BiSb₃SeTe₅ (Pm) (on the lattice of InSb3SeTe5) was studied in PET-OMat-S+D3(BJ) (machine-learned potential), where its lowest optical phonon at the zone centre (negative if imaginary) equals 45.87 cm⁻¹.